* V3K2O8 fresnoite: r²SCAN+U (remark: the magnetic order is undecided) net magnetic moment 1.00 μB/formula unit
* Ni11Zr35HfN12Po (space group P1, #1): r2SCAN total magnetic moment per formula unit 0.00 μB
* Ruddlesden–Popper V2Sr3O7: BEEF-vdW (remark: other calculations of this phase find no net moment) total magnetic moment per formula unit 1.51 μB
* Ge2P2Se6 (space group P21/c): r²SCAN+D4 total magnetic moment 0.00 μB per formula unit